Computed values

formula, symmetry, system, method, remark, result
In3 Sb1 Te2, Immm, at 0.5 GPa, SevenNet-0 (machine-learned potential), without LO-TO splitting, top zone-centre optical mode 91 1/cm
Ag1 Al1 La1 Y1, P4mm, -, DFT-r2SCAN, -, volume per atom 26 A^3/atom